crystal  symmetry  method  result
Pt3Mg  Pm-3m  PBEsol  volume of the unit cell 59.74 Å³; number of formula units Z 1
Sc6MnAs2  P-62m  r²SCAN  volume of the unit cell 184.6 Å³; number of formula units Z 1
SrHfAs6  Cm  PBE  volume of the unit cell (Z = 2) 364.7 Å³
C3H5AuFAs  P21/m  r2SCAN+D4+SOC  volume of the unit cell 210.6 Å³; number of atoms in the cell 22